With r2SCAN with HSE06 band edges, we obtain for a vacancy on the Li sublattice (V_Li) in Ca7LiGe3H3 (space group Pnma) (at the allowed chemical potentials that minimize its formation energy) (remark: further charges may be stable) an E_form at the VBM (q = +1) of 1.09 eV and an E_form at the VBM (q = -1) of 0.99 eV. With r2SCAN+rVV10 with HSE06 band edges, we obtain for an Al dopant on a Zn site (Al_Zn) in zinc telluride (ZnTe) (space group P63mc) (2b position, (x, y, z) = (1/3, 2/3, 0.75), growth chemical potentials giving the defect its lowest E_form) an E_form at the VBM (q = +1) of -0.83 eV, an E_form at the VBM (q = 0) of 1.46 eV and an E_form at the VBM (q = -1) of 3.31 eV. Calculations on a Te self-interstitial (Te_i) in Zn5TeSe4 (space group I-4m2) (at the allowed chemical potentials that minimize its formation energy) with r2SCAN with HSE06 band edges (remark: further charges may be stable) yield an E_form at the VBM (q = +2) of 1.95 eV and an E_form at the VBM (q = +1) of 2.56 eV. With r2SCAN with HSE06 band edges, we obtain for a Li dopant on a Be site (Li_Be) in BeZnSi2N4 (space group I-4) (at the allowed chemical potentials that minimize its formation energy) (remark: further charges may be stable) an E_form at the VBM (q = 0) of 2.32 eV and an E_form at the VBM (q = -1) of 3.26 eV. Calculations on an As dopant on a Ge site (As_Ge) in strontium orthogermanate (Sr2GeO4) (space group Pna21) (4a site, fractional coordinates 0.02, 0.27, 0.65, growth limit where the defect forms most readily) with r2SCAN with HSE06 band edges yield an E_form at the VBM (q = +1) of -3.45 eV and an E_form at the VBM (q = -1) of 4.38 eV. With r2SCAN with HSE06 band edges, we obtain for a N self-interstitial (N_i) in wurtsalt ZrZnN2 (space group P3m1) (at the chemical potentials of the host's decomposition phases) (remark: further charges may be stable) an E_form at the VBM (q = +1) of 2.75 eV, an E_form at the VBM (q = 0) of 3.79 eV, an E_form at the VBM (q = -1) of 4.80 eV and an E_form at the VBM (q = -3) of 10.75 eV. Calculations on a vacancy on the Te sublattice (V_Te) in In3AgP2Te2 (space group P-4m2) (at the allowed chemical potentials that minimize its formation energy) with r2SCAN+rVV10 with HSE06 band edges yield an E_form at the VBM (q = 0) of 1.18 eV and an E_form at the VBM (q = -2) of 2.93 eV. Calculations on a F dopant on a Se site (F_Se) in AlCuSeS (space group I212121) (at the allowed chemical potentials that minimize its formation energy) with r2SCAN with HSE06 band edges yield an E_form at the VBM (q = +1) of 0.79 eV, an E_form at the VBM (q = 0) of 2.83 eV and an E_form at the VBM (q = -1) of 4.33 eV. Calculations on interstitial H (H_i) in BeHgS2 (space group Pna21) (at the allowed chemical potentials that minimize its formation energy) with r2SCAN with HSE06 band edges (remark: further charges may be stable) yield an E_form at the VBM (q = +1) of -0.05 eV and an E_form at the VBM (q = -1) of 4.34 eV. Calculations on S vacancy in SrSbS2F (space group P-1) (site 2i at 0.22 0.96 0.19, in the growth that favours it most) with r2SCAN+rVV10 with HSE06 band edges (remark: further charges may be stable) yield an E_form at the VBM (q = +2) of -1.25 eV, an E_form at the VBM (q = +1) of 0.06 eV and an E_form at the VBM (q = 0) of 1.46 eV. Calculations on a F dopant on a Te site (F_Te) in Sc2TeSe2 (space group Immm) (at the allowed chemical potentials that minimize its formation energy) with r2SCAN+rVV10 with HSE06 band edges yield an E_form at the VBM (q = +1) of 0.39 eV and an E_form at the VBM (q = 0) of 1.71 eV. With r2SCAN+rVV10 with HSE06 band edges, we obtain for Sr vacancy in Sr3P4 (space group Fdd2) (site 16b at 0.0 0.17 0.5, in the growth that favours it most) an E_form at the VBM (q = -2) of 3.62 eV.